Calculated properties

Q: What does r²SCAN give for B19 TiPd (uniaxial strain ∥ [001]: -1%)?
A: The longest Ti–X distance (X = first-shell neighbor) is 3.024 Å and the average transverse strain is 0.323 %.